[PBEsol] MnFePdNi (P4mm) (remark: another spin order may be lower): total spin moment = 7.38 μB/formula unit